First-principles data

| Compound | Symmetry | Theory | Result |
|---|---|---|---|
| CaZr$_{2}$Pd$_{3}$ | P4/mmm | r²SCAN | interband ε2 (0.5 eV) 46; interband ε2 (0.75 eV) 38; interband ε2 (1 eV) 24; interband ε2 (1.25 eV) 17; interband ε2 (1.5 eV) 13; interband ε2 (2 eV) 12 |
| BaLaIn$_{2}$Sn$_{2}$ | P-3m1 | r²SCAN | interband ε2 (3 eV) 17; interband ε2 (5 eV) 7.0 |
| KLiLaTe4 | P4/nmm | r2SCAN+rVV10 | interband ε2 (0.5 eV) 17; interband ε2 (0.75 eV) 8.3; interband ε2 (1 eV) 4.2; interband ε2 (1.25 eV) 2.2; interband ε2 (1.5 eV) 1.5; interband ε2 (2 eV) 1.2 |
| Nb$_{3}$MoIr$_{4}$ | Pmmm | r²SCAN | interband ε2 (0.5 eV) 57; interband ε2 (0.75 eV) 37; interband ε2 (1 eV) 30; interband ε2 (1.25 eV) 22; interband ε2 (1.5 eV) 20; interband ε2 (2 eV) 27 |
| Cu$_{3}$Al | I4/mmm | r²SCAN | interband ε2 (3 eV) 13; interband ε2 (5 eV) 7.0 |
| Ca$_{2}$Ag$_{2}$In | Immm | r²SCAN | interband ε2 (3 eV) 3.5; interband ε2 (5 eV) 4.2 |
| ScHfNiCu | F-43m | r²SCAN | interband ε2 (3 eV) 8.3; interband ε2 (5 eV) 8.4 |
| Ca2MgPt2In3 | Cm | r²SCAN | interband ε2 (3 eV) 13; interband ε2 (5 eV) 3.7 |
| Hf$_{6}$ZnIn | P4/mmm | r²SCAN | interband ε2 (3 eV) 12; interband ε2 (5 eV) 7.8 |
| TiV$_{2}$Al$_{4}$ | I4/mmm | r²SCAN | interband ε2 (0.5 eV) 72; interband ε2 (0.75 eV) 52; interband ε2 (1 eV) 37; interband ε2 (1.25 eV) 29; interband ε2 (1.5 eV) 24; interband ε2 (2 eV) 20 |
| CrFeRu2 | P4/mmm | r²SCAN | interband ε2 (0.5 eV) 105; interband ε2 (0.75 eV) 68; interband ε2 (1 eV) 46; interband ε2 (1.25 eV) 42; interband ε2 (1.5 eV) 41; interband ε2 (2 eV) 36 |
| CaTiIr | P4/nmm | r²SCAN | interband ε2 (3 eV) 12; interband ε2 (5 eV) 11 |
| La$_{2}$Zn$_{3}$GaAl$_{4}$ | P-4m2 | r²SCAN | interband ε2 (3 eV) 19; interband ε2 (5 eV) 7.9 |
| Ni$_{3}$AgSb$_{8}$ | R-3 | r²SCAN | interband ε2 (3 eV) 19; interband ε2 (5 eV) 5.1 |
| SrPt$_{3}$Si | C2/m | r²SCAN | interband ε2 (3 eV) 12; interband ε2 (5 eV) 5.5 |
| BaPt6B3 | P1 | r²SCAN | interband ε2 (3 eV) 13; interband ε2 (5 eV) 7.4 |
| HgBi$_{2}$ | C2/c | r2SCAN+rVV10 | interband ε2 (3 eV) 4.3; interband ε2 (5 eV) 4.6 |
| Ca2Pd2Bi | Immm | r²SCAN | interband ε2 (3 eV) 8.3; interband ε2 (5 eV) 6.6 |
| Y$_{2}$Pd$_{3}$ | Cmce | r²SCAN | interband ε2 (0.5 eV) 61; interband ε2 (0.75 eV) 45; interband ε2 (1 eV) 34; interband ε2 (1.25 eV) 22; interband ε2 (1.5 eV) 18; interband ε2 (2 eV) 15 |
| Sc$_{2}$Ir$_{5}$GaSi$_{2}$ | P4/mbm | r²SCAN | interband ε2 (0.5 eV) 59; interband ε2 (0.75 eV) 41; interband ε2 (1 eV) 29; interband ε2 (1.25 eV) 20; interband ε2 (1.5 eV) 14; interband ε2 (2 eV) 14 |
| Y$_{10}$Ge$_{3}$Sb$_{3}$ | P-62m | r²SCAN | interband ε2 (0.5 eV) 36; interband ε2 (0.75 eV) 24; interband ε2 (1 eV) 15; interband ε2 (1.25 eV) 10; interband ε2 (1.5 eV) 16; interband ε2 (2 eV) 15 |
| TiIrSi | Pnma | r²SCAN | interband ε2 (3 eV) 16; interband ε2 (5 eV) 11 |
| YGe$_{2}$ | Cmcm | r²SCAN | interband ε2 (0.5 eV) 52; interband ε2 (0.75 eV) 32; interband ε2 (1 eV) 20; interband ε2 (1.25 eV) 20; interband ε2 (1.5 eV) 19; interband ε2 (2 eV) 13 |
| Li$_{3}$Pd$_{4}$Ga$_{2}$ | P-3m1 | r²SCAN | interband ε2 (0.5 eV) 51; interband ε2 (0.75 eV) 42; interband ε2 (1 eV) 27; interband ε2 (1.25 eV) 28; interband ε2 (1.5 eV) 22; interband ε2 (2 eV) 10 |
| Ba$_{2}$LaZn$_{6}$ | P6/mmm | r²SCAN | interband ε2 (3 eV) 6.1; interband ε2 (5 eV) 4.7 |
| Ti$_{3}$Ru$_{4}$Ga | Pmmm | r²SCAN | interband ε2 (3 eV) 29; interband ε2 (5 eV) 13 |
| NpAm$_{2}$O$_{6}$ | P-3m1 | r2SCAN+U | interband ε2 (0.5 eV) 14; interband ε2 (0.75 eV) 7.4; interband ε2 (1 eV) 3.8; interband ε2 (1.25 eV) 3.1; interband ε2 (1.5 eV) 3.1; interband ε2 (2 eV) 1.5 |
| Fe$_{2}$Pt$_{3}$Zn | P4/mmm | r²SCAN | interband ε2 (3 eV) 16; interband ε2 (5 eV) 6.6 |
| NiSi2 | Cmce | r²SCAN | interband ε2 (0.5 eV) 55; interband ε2 (0.75 eV) 35; interband ε2 (1 eV) 33; interband ε2 (1.25 eV) 26; interband ε2 (1.5 eV) 19; interband ε2 (2 eV) 17 |
| Sr$_{2}$Pd$_{4}$Ga$_{3}$Ge | P-4m2 | r²SCAN | interband ε2 (3 eV) 5.1; interband ε2 (5 eV) 5.2 |
| Sr$_{3}$Ag$_{3}$Au$_{2}$ | Cmcm | r²SCAN | interband ε2 (3 eV) 4.7; interband ε2 (5 eV) 4.2 |
| Zr2CBi | R3m | r²SCAN | interband ε2 (0.5 eV) 58; interband ε2 (0.75 eV) 38; interband ε2 (1 eV) 28; interband ε2 (1.25 eV) 22; interband ε2 (1.5 eV) 17; interband ε2 (2 eV) 17 |